First-principles data

tetragonal CsAuI3 perovskite [I4/mmm]; PBEsol; lowest q = 0 optical phonon frequency ν_opt (minus sign if imaginary): 25.52 1/cm